DFT results

MACE-MPA-0 (machine-learned potential) predicts that ZrPt [Cmcm] has a volume of the conventional unit cell (Z = 4) of 154.9 Å³.
DFT (PBE) gives vanadium pentoxide [Pbam] a volume of the conventional unit cell of 205.0 Å³ and a number of atoms in the cell of 14.
r2SCAN+rVV10 predicts that YSb3Se6 [P21/m] has a volume of the conventional unit cell of 556.2 Å³, a number of atoms in the cell of 20 and a volume per atom of 27.81 Å³.
DFT (r2SCAN) predicts that NaSnB3 [R-3m] has a volume of the conventional unit cell (hexagonal axes, 30 atoms) of 458.7 Å³.
DFT (PBEsol) gives HfW2TiO8 [Imm2] a volume of the conventional unit cell of 271.0 Å³ and a number of formula units Z of 2.
DFT (r2SCAN) predicts that RhPdAgIn [F-43m] has a volume of the conventional unit cell (Z = 4) of 259.4 Å³.
DFT (r2SCAN) predicts that Y2MgZrSb2 [P-4m2] has a volume of the conventional unit cell (6 atoms) of 152.0 Å³.
DFT (r2SCAN) predicts that NaLuO2 [R-3m] has a volume of the conventional unit cell (hexagonal axes) of 157.2 Å³ and a number of formula units Z of 3.
MACE-MPA-0 (machine-learned potential) predicts that H2Zn2SiO5 [Imm2] has a volume of the conventional unit cell (Z = 4) of 479.6 Å³.
DFT (r2SCAN) gives Y2BiPuO8 [Cmmm] a volume of the conventional unit cell of 361.2 Å³ and a number of formula units Z of 2.
DFT (r2SCAN) gives LiTlO2 [P3m1] a volume of the conventional unit cell (4 atoms) of 51.57 Å³.
hybrid DFT (HSE06) predicts that Pb3Hg2ZnS6 [P3m1] has a volume of the conventional unit cell (12 atoms) of 350.0 Å³.
DFT (r2SCAN) gives MgLiCuSnSTe3 [P1] a volume of the conventional unit cell of 227.3 Å³, a number of formula units Z of 1 and a volume per atom of 28.41 Å³.
DFT (PBEsol) gives Sr2N2H [C2/c] a volume of the conventional unit cell of 349.0 Å³ and a number of formula units Z of 4.
r2SCAN+U predicts that KBaPbF5 [P3m1] has a volume of the conventional unit cell of 162.7 Å³ and a number of atoms in the cell of 8.
DFT (PBEsol) predicts that Au2Ag3 [I4/mmm] has a volume of the conventional unit cell (Z = 2) of 167.2 Å³ and a volume per atom of 16.72 Å³.